Calculated properties

r2SCAN with HSE06 band edges gives F vacancy in rutile MgF2 [P42/mnm] a donor level (1+/0) above E$_v$ of 6.96 eV, a donor level (1+/0) below E$_c$ of 2.51 eV, an acceptor level (0/1-) above E$_v$ of 8.29 eV and an acceptor level (0/1-) below E$_c$ of 1.19 eV.